Simulation summary

| formula | symmetry | method | result |
|---|---|---|---|
| monoclinic Ga4AsSb2P | Pm | PBE | volume of the unit cell 208.6 Å³; number of atoms in the cell 8 |
| Cu3WSbSe3 | R3m | r²SCAN | volume of the unit cell (hexagonal axes) 547.2 Å³; number of atoms in the cell 24 |
| rhombohedral LaBiAl2O6 | R3 | LDA | volume of the unit cell (hexagonal axes) 317.0 Å³; number of atoms in the cell 30 |
| tetragonal Ge3C | P-4m2 | vdW-DF | volume of the unit cell 76.00 Å³; number of formula units Z 1 |
| TiZrSnC | P63mc | rVV10 | volume of the unit cell (Z = 2) 135.2 Å³; volume per atom 16.90 Å³ |
| orthorhombic K2SiO3 | Cmc21 | PBE | volume of the unit cell 415.7 Å³; number of formula units Z 4 |
| B2 PdAl | Pm-3m | PBEsol | volume of the unit cell 28.27 Å³; number of atoms in the cell 2 |
| orthorhombic Y3WN5 | Pnma | r²SCAN | volume of the unit cell (Z = 4) 551.5 Å³; volume per atom 15.32 Å³ |
| tetragonal YPt2Cu | P4/mmm | HISS | volume of the unit cell 66.57 Å³; number of formula units Z 1 |
| monoclinic TiNbGe2Si2 | C2 | optB88-vdW | volume of the unit cell (12 atoms) 189.7 Å³ |
| tetragonal HfCrGe | I4/mmm | r²SCAN | volume of the unit cell (Z = 4) 201.7 Å³ |
| monoclinic C7H5N3O | P21/c | r2SCAN+rVV10 | volume of the unit cell 633.6 Å³; number of formula units Z 4; volume per atom 9.900 Å³ |